tetragonal AlGaIn2As4 (I-4, #82) / the study of doping limits (r2SCAN, against HSE06's band edges) / E_pin(p-type) − E_VBM -0.43 eV / E_CBM − E_pin for n-type doping -0.68 eV
berlinite (AlPO4) (P3121), F on O's site, site 6c at 0.12 0.71 0.27 / DD-RSH-CAM / (+1/−1) charge transition level above the VBM 6.92 eV / (+1/−1) charge transition level below the CBM 4.01 eV
monoclinic MoAc2LiO6 (P2_1/c, #14) / HSE06 hybrid DFT / theoretical minimum direct band gap 1.50 eV
(110) monoclinic Bi2K3 surface (C2/c, #15) / r2SCAN+rVV10 / vacuum work function 2.63 eV
monoclinic C6H4Cl2CuN2 (P2_1/c, #14) / r2SCAN+rVV10 / B0 15 GPa
hexagonal Ru12Sc2P7 (P-6, #174) / r2SCAN meta-GGA / formation energy from the elements -0.78 eV atom⁻¹
tetragonal TaSnBa2O6 (I4/m, #87) / r2SCAN meta-GGA / reflectance at 450 nm 13 % / reflectance at 550 nm 9 % / reflectance at 633 nm 6 % / reflectance at 650 nm 6 %
rhombohedral IrRbTe2 (R-3m, #166) / r2SCAN shifted to the HSE06 gap + SOC / theoretical absorption onset relative to the band gap 0.12 eV / photon energy at which the direct absorption coefficient reaches 10 μm⁻¹ 1.88 eV / direct optical absorption coefficient α at λ = 589 nm 21 per μm / photovoltaic efficiency limit of a 0.5 μm film from direct optical transitions 28.1 %
orthorhombic CaLiP (Pnma, #62) / r2SCAN meta-GGA / B0 51 GPa
Cu7ZnAl4 (P-1) / r2SCAN meta-GGA / main component Vzz of the EFG tensor at Zn -1.85 ×10²¹ V/m² / EFG asymmetry (Zn) 0.36 / magnitude of the Zn quadrupole coupling constant 5.47 MHz / max. NQR freq. (Zn) 1.60 MHz
P2/c MgWO4(010) on Pnma SrCaSi(100) / r2SCAN+rVV10 with HSE06 band edges / Ev(MgWO4) - Ev(SrCaSi) -4.36 eV / Ec(MgWO4) - Ec(SrCaSi) -0.39 eV
cubic ReNiBa2O6 (Fm-3m, #225) / r2SCAN+U / barium 5p occupation number per atom 5.9 / occupied Ba 5p band centre relative to EF -12.64 eV / nickel 3d occupation number per atom 8.1 / occupied Ni 3d band centre relative to EF -5.22 eV / rhenium 5d occupation number per atom 4.0 / occupied Re 5d band centre relative to EF -6.20 eV
monolayer MoSe2 supported on RhTe2 / r2SCAN+rVV10 with HSE06 band edges (remark: this method failed a lab check: a barrier's change between two contacts, against spectra) / n-SBH 1.012 eV / p-SBH 0.793 eV
orthorhombic Sn2PaCuS5 (Cmc2_1, #36) / HSE06 hybrid DFT / theoretical bandgap 1.19 eV
cubic GaOsMoLi (F-43m, #216) / GGA-PBEsol / lowest zone-centre optic mode frequency (negative when imaginary) 182.8 cm^-1
trigonal VSnMnF6 (P-31c, #163) / r2SCAN+U / E above hull 84 meV/atom / mass density 4.20 g cm⁻³ / formation energy E_f calculated with spin–orbit coupling (SOC) -2.718 eV atom⁻¹
monoclinic Ga2InAs3 (Cc, #9), p-type conduction / r2SCAN + SOC (remark: The undoped crystal's own electrons and holes change the coefficient by 10 μV/K or more up to 10¹⁸ per cm³ at 900 K, and the second set's often at heavier doping and lower temperature too. Those values hang on the gap, and on giving electrons and holes the same relaxation time. r2SCAN usually makes a gap too narrow. HSE06 gives these bands a gap of 0.91 eV) / S (600 K, doping 1e+18 cm⁻³) 546 μV/K / S (600 K, doping 1e+19 cm⁻³) 357 μV/K / S (600 K, doping 1e+20 cm⁻³) 182 μV/K / S (600 K, doping 1e+21 cm⁻³) 75 μV/K
β-Cr2N (P-31m), at 16 GPa / TASK / theoretical bandgap 0.00 eV [experimental value: Cr2N (P-31m) at ambient pressure: band gap = 0 eV (metallic, no gap)]
D022 InPd3 / vdW-DF / cell volume per atom 17.5 Å3/atom
monoclinic lanthanum sesquisulfide (La2S3) (C2/m, #12) / r2SCAN + SOC / r2SCAN band gap with spin-orbit coupling 2.44 eV [experimental value: La2S3 (phase not stated): band gap = 2.91 eV]
P6/mmm ZrB2(10-11) on I4/mcm SrS2(001) / r2SCAN+rVV10 (remark: this method failed a lab check: work of separation) / interfacial work of separation 2.72 J/m^2
PtIrBr7 (P-1) / r2SCAN+rVV10 / mass density 6.51 g cm⁻³ / energy relative to the most stable decomposition products 3 meV/atom / crystal binding energy relative to isolated atoms 3.02 eV atom⁻¹
hexagonal ZnKP (P6_3/mmc, #194) / r2SCAN meta-GGA / theoretical minimum direct band gap 1.35 eV
orthorhombic CoCuSr2N2 (Pmmm, #47) / r2SCAN meta-GGA / net magnetization 0.00 μB/atom